Within PET-OMat-S (machine-learned potential), IrNi3SiGe (#187) is found to have a volume of the conventional unit cell of 74.85 Å³ and a number of formula units Z of 1.